With DFT-HSE06, we obtain for KFeTc2O8 [C2/m] a theoretical single-spin-channel band gap of 3.82 eV.

With DFT-HSE06, we obtain for monoclinic Cu<sub>11</sub>Mn<sub>13</sub>O<sub>32</sub> [C2/m, No. 12] a theoretical single-spin-channel band gap of 2.51 eV.

Calculations on triclinic Ag<sub>6</sub>CoF<sub>12</sub> [P-1, No. 2] with DFT-HSE06 yield a theoretical single-spin-channel band gap of 2.57 eV.

With DFT-HSE06, we obtain for monoclinic Be<sub>2</sub>MnI<sub>8</sub> [C2/m, No. 12] a theoretical single-spin-channel band gap of 3.25 eV.

Calculations on trigonal Cs<sub>3</sub>KMn<sub>2</sub>Br<sub>9</sub> [P-3m1, No. 164] with DFT-HSE06 yield a theoretical single-spin-channel band gap of 4.58 eV.

Calculations on orthorhombic CoPdO<sub>4</sub> [Imm2, No. 44] with DFT-HSE06 yield a theoretical single-spin-channel band gap of 1.27 eV.

With DFT-HSE06, we obtain for YNi4Au3O12 [Im-3] a theoretical single-spin-channel band gap of 3.49 eV.

Calculations on monoclinic Li<sub>2</sub>V<sub>6</sub>O<sub>13</sub> [C2/m, No. 12] with DFT-HSE06 yield a theoretical single-spin-channel band gap of 4.15 eV.

With DFT-HSE06, we obtain for cubic Ca<sub>4</sub>Ag<sub>3</sub>F<sub>12</sub> [Im-3, No. 204] a theoretical single-spin-channel band gap of 5.13 eV.

Calculations on orthorhombic BaHf<sub>2</sub>F<sub>11</sub> [Ibam, No. 72] with DFT-HSE06 yield a theoretical single-spin-channel band gap of 9.34 eV.

With DFT-HSE06, we obtain for rhombohedral AgMn<sub>3</sub>(CO<sub>3</sub>)<sub>4</sub> [R32, No. 155] a theoretical single-spin-channel band gap of 5.29 eV.

Calculations on orthorhombic KPdPu<sub>2</sub>S<sub>4</sub> [Cmcm, No. 63] with DFT-HSE06 yield a theoretical single-spin-channel band gap of 2.19 eV.

Calculations on tetragonal K<sub>2</sub>EuCuCl<sub>6</sub> [I4/mmm, No. 139] with DFT-HSE06 yield a theoretical single-spin-channel band gap of 5.35 eV.

Calculations on K6AgSn2 [R-3m] with DFT-HSE06 yield a theoretical single-spin-channel band gap of 0.32 eV.

With DFT-HSE06, we obtain for monoclinic MnIBr<sub>4</sub> [C2/c, No. 15] a theoretical single-spin-channel band gap of 2.26 eV.

Calculations on SnYBa₂O₆ [Fm3̄m] with DFT-HSE06 yield a theoretical single-spin-channel band gap of 6.46 eV.

Calculations on monoclinic Sr<sub>2</sub>RhIrO<sub>6</sub> [C2/m, No. 12] with DFT-HSE06 yield a theoretical single-spin-channel band gap of 3.35 eV.

Calculations on trigonal CuZnF<sub>6</sub> [P-31c, No. 163] with DFT-HSE06 yield a theoretical single-spin-channel band gap of 3.43 eV.

With DFT-HSE06, we obtain for Mn2AuI8 [C2/m] a theoretical single-spin-channel band gap of 1.47 eV.

Calculations on rhombohedral Sr<sub>7</sub>CaMnFe<sub>7</sub>O<sub>24</sub> [R3m, No. 160] with DFT-HSE06 yield a theoretical single-spin-channel band gap of 1.75 eV.

With DFT-HSE06, we obtain for Na4NiIn3O8 [R-3m] a theoretical single-spin-channel band gap of 4.05 eV.

With DFT-HSE06, we obtain for rhombohedral YNiO<sub>3</sub> [R-3c, No. 167] a theoretical single-spin-channel band gap of 4.01 eV.

Calculations on Cs4RbAg3F12 [I4/mmm] with DFT-HSE06 yield a theoretical single-spin-channel band gap of 2.22 eV.

Calculations on Na2CaLaF8 [Pmmm] with DFT-HSE06 yield a theoretical single-spin-channel band gap of 9.11 eV.

With DFT-HSE06, we obtain for tetragonal BaMnNiP<sub>2</sub> [I-4m2, No. 119] a theoretical single-spin-channel band gap of 0.98 eV.

Calculations on rhombohedral BaLa<sub>3</sub>(BO<sub>3</sub>)<sub>4</sub> [R32, No. 155] with DFT-HSE06 yield a theoretical single-spin-channel band gap of 6.03 eV.

Calculations on rhombohedral Co<sub>3</sub>Mn<sub>3</sub>S<sub>8</sub> [R-3m, No. 166] with DFT-HSE06 yield a theoretical single-spin-channel band gap of 1.75 eV.

With DFT-HSE06, we obtain for trigonal SmPu<sub>2</sub>O<sub>6</sub> [P-3m1, No. 164] (remark: 4f levels left out) a theoretical single-spin-channel band gap of 4.85 eV.

Calculations on tetragonal Cu<sub>2</sub>HgMnS<sub>4</sub> [I-42m, No. 121] with DFT-HSE06 yield a theoretical single-spin-channel band gap of 2.55 eV.